We ran r²SCANh on K$_{2}$HgSnSe$_{4}$ (space group I-42m) (-3% biaxial strain in the (001) plane) and found that its calculated lowest direct bandgap is 2.468 eV, its energy relative to the unstrained structure is 9.151 meV atom⁻¹ and its mean in-plane stress (negative in compression) is -1.743 GPa.
When the (1 0 0) surface of MgTi$_{2}$Ga$_{2}$ (space group P4/mbm) (6.9 Å film) is calculated with SevenNet-0 (machine-learned potential), the surface formation energy is 1.58 J/m2.
We ran DFT (r2SCAN) on InV$_{2}$O$_{5}$ (space group Cmcm) and found that its magnetic transition temperature (MFA) is 365 K, its T$_{CW}$ is 365 K and its magnon bandwidth is 250 meV.
We ran DFT-PBEsol on barium yttrium oxide (BaY$_{2}$O$_{4}$) (space group Fd-3m) and found that its electron band mass is 0.45 m0.
When ordered Ba$_{0.25}$Ca$_{0.75}$Se (space group P4/mmm) (at 300 K) is calculated with r²SCAN+rVV10, the lattice thermal conductivity κ$_{L}$ is 4.0 W/(m K), the phonon thermal conductivity of the isotopically pure crystal is 4.1 W/(m K), the lattice thermal conductivity κ$_{L}$ for 100 nm grains is 2.6 W/(m K), the lattice thermal diffusivity α$_{L}$ is 2.9 mm²/s, the volumetric heat capacity at constant volume is 1.39 MJ/(m³ K) and the mode-heat-capacity-weighted average anharmonic linewidth as a percentage of frequency is 4.3.
When Eu$_{3}$SnZnTe$_{5}$ (space group R3m) (+1.5% biaxial strain in the (0001) plane) is calculated with DFT-PBEsol, the magnetization M is 2.10 μB per atom.
When Zr$_{4}$CoAl (space group I422) is calculated with DFT (r2SCAN), the lightness in the CIE L*a*b* color space is 80, the CIE 1976 a* coordinate is 1, the yellowness (b*) is 2 and the C*$_{ab}$ is 2.
We ran vdW-DF3-opt2 on RbZnGaBr$_{6}$ (space group P312) and found that its lowest q = 0 optical phonon frequency ν$_{opt}$ (minus sign if imaginary) is 44.45 1/cm.
When C$_{7}$H$_{9}$N (space group C2/c) is calculated with r²SCAN+SOC, the valence-band spin splitting is 0.00 meV, the k-linear spin-splitting coefficient of the valence band is 0.00 eV Å, the spin-orbit-induced spin splitting in the conduction band is 0.00 meV and the SOC-induced spin-splitting parameter α (conduction band) is 0.00 eV Å.
When MnVB$_{6}$ (space group Cm) is calculated with DFT (LDA) (remark: doubtful: it includes the strain energy of another functional's geometry), the enthalpy of formation is -0.39 eV atom⁻¹.
When V2NiGe (space group P21/m) is calculated with DFT (r2SCAN), the EFG V$_{zz}$ (Ni) is 1.91 ×10²¹ V/m², the Ni quadrupolar asymmetry parameter η$_{Q}$ is 0.10, the Ni NQCC (absolute value) is 7.49 MHz, the highest zero-field quadrupole resonance frequency of the Ni nuclei is 3.75 MHz, the EFG V$_{zz}$ (Ge) is 6.05 ×10²¹ V/m² and the Ge quadrupolar asymmetry parameter η$_{Q}$ is 0.28.
We ran r²SCAN+rVV10 on KGaTe$_{2}$ (space group I-42d) and found that its V/N is 35.1 Å^3/atom.
When Li2MnBr6 (space group P-31m) is calculated with r²SCAN+SOC, the μ$_{orb}$ of Mn (spins ∥ c) is 0.043 Bohr magnetons and the orbital magnetic moment of manganese with spins along [1 −1 0] is 0.048 Bohr magnetons.
We ran r²SCAN+D3(BJ) on WV$_{3}$S$_{8}$ (space group P-6m2) and found that its magnetization M is 0.24 μB per atom.
We ran r²SCAN+rVV10 shifted to the HSE06 gap on Cs$_{3}$ScNp$_{2}$S$_{6}$ (space group C2/m) and found that its refractive index n for 589 nm light polarised normal to (001) is 2.33, its refractive index for 589 nm light polarised parallel to the b-axis is 2.67 and its n (E ∥ a, λ = 589 nm) is 2.73.
When Im-3m Na(110) on P42/mnm RuO2(101) is calculated with r²SCAN+rVV10, the work of separation per unit area is 1.99 J/m2, the shortest film–substrate distance is 2.21 Å and the work function difference (Na minus RuO$_{2}$) is -2.45 eV.
We ran r²SCAN, with independent particles on Ho$_{2}$Ir$_{2}$Zn (space group Immm) and found that its optical constant k of the film at 193 nm is 1.86 and its real part of the film's complex refractive index at 193 nm is 1.62.
We ran HSE06+SOC on n-type conduction in PtP$_{2}$O$_{6}$ (space group Pmna) and found that its (S²σ/τ)_max at room temperature is 10 ×10¹⁰ W/(m K² s), its (S²σ/τ)_max at T = 600 K is 15 ×10¹⁰ W/(m K² s) and its (S²σ/τ)_max at T = 900 K is 16 ×10¹⁰ W/(m K² s).
We ran optB88-vdW on argutite (germanium dioxide) and found that its cell parameter a is 4.460 Å and its c-axis lattice parameter is 2.907 Å. Experimentally, it has a = 4.39, c = 2.86 Å (rutile).
We ran DFT (r2SCAN) on Ni$_{2}$Pd$_{8}$Cu (space group C2/m) and found that its Ni 3d contribution to N(E$_{F}$) in states per eV per Ni atom is 0.71, its Pd 4d contribution to N(E$_{F}$) in states per eV per Pd atom is 0.67 and its Cu 3d contribution to N(E$_{F}$) in states per eV per Cu atom is 0.22.
When Te4AsP3Cl4 (space group P3m1) is calculated with PBEsol+D3 (remark: doubtful: it relaxed to a cell whose proportions differ from the given one's by over 8%), the V/N is 24.5 Å^3/atom.
We ran DFT (r2SCAN) on Au$_{6}$Zn$_{8}$Sn (space group R-3) and found that its Re(ε) at 633 nm is -13 and its dielectric loss factor ε″ at 633 nm wavelength is 21.
We ran r²SCAN+rVV10 on the (1 0 0) surface of C$_{15}$H$_{12}$CoN$_{6}$O$_{3}$ (space group P-1) (terminated by N (out of CNH$_{2}$) over N, C (out of C$_{3}$NH), C, C, 2 C, H, C$_{2}$NH (out of C$_{3}$NH), C, C, NH, CH$_{2}$ (out of CNH$_{2}$) and H) and found that its outward shift δz of outer N atoms with respect to mid-slab is -2.23 Å.
We ran r²SCAN+rVV10 on Bi$_{2}$Te (space group P-3m1) and found that its optical reflectivity R at 450 nm is 74 %, its optical reflectivity R at 550 nm is 72 %, its optical reflectivity R at 633 nm is 67 % and its optical reflectivity R at 650 nm is 66 %.